DFT results

Calculations on AlRuTa (Cmcm) with MACE-MPA-0 (machine-learned potential) yield a unit cell volume of 189.3 Å³, a number of atoms in the cell of 12 and a volume per atom of 15.77 Å³. With r²SCAN+rVV10, we obtain for Bi₃Li₂KSe₆ (C2/m) a unit cell volume of 634.1 Å³ and a number of atoms in the cell of 24. Calculations on IrCeKO₄ (I4mm) with SevenNet-l3i5 (machine-learned potential) yield a unit cell volume (Z = 2) of 196.2 Å³. With GGA-PBE, we obtain for BiLi₃ (P6₃/mmc) a unit cell volume of 169.6 Å³ and a number of atoms in the cell of 8.